Hg5S3SeTe (Imm2, No. 44) was studied in r²SCAN, where its conventional cell volume equals 572.1 Å³ and its number of atoms in the cell equals 20. Within r²SCAN, V3C2 (Cmcm, No. 63) is found to have a unit cell volume of 194.0 Å³ and a number of formula units Z of 4. Fe4Ni5 (I4/mmm, No. 139) was studied in r²SCAN, where its cell volume V (Z = 2) equals 201.4 Å³ and its volume per atom equals 11.19 Å³. TiIr (P4/mmm, No. 123) was studied in optB88-vdW, where its unit cell volume (Z = 1) equals 30.15 Å³. Within r2SCAN+U, Ni2Ga2O5 (C2/m) is found to have a volume of the conventional unit cell (36 atoms) of 358.9 Å³ and a volume per atom of 9.970 Å³. Within PET-OMAD-S (machine-learned potential), HfZrO4 (hafnium zirconate) (P21, No. 4) is found to have a unit cell volume of 137.6 Å³ and a number of atoms in the cell of 12. Within r²SCAN, AlSiCN (P3m1, No. 156) is found to have a cell volume of 41.54 Å³ and a number of atoms in the cell of 4. Within SevenNet-0 (machine-learned potential), Rb3TaNb2O9 (Cm, No. 8) is found to have a cell volume V (30 atoms) of 424.2 Å³ and a volume per atom of 14.14 Å³. Within revTPSS, MnP-type palladium monogermanide (Pnma, No. 62) is found to have a conventional cell volume of 126.1 Å³ and a number of formula units Z of 4. In4TeSe2S (Cm, No. 8) was studied in GGA-PBEsol, where its unit-cell volume equals 430.2 Å³ and its number of atoms in the cell equals 16. Within r²SCAN, Fe3Ru3Ag (Pmm2, No. 25) is found to have a unit cell volume (Z = 9) of 842.9 Å³ and a volume per atom of 13.38 Å³. Within r2SCAN+rVV10, La3RuBi (Pnma, No. 62) is found to have a volume of the conventional unit cell (Z = 4) of 617.0 Å³.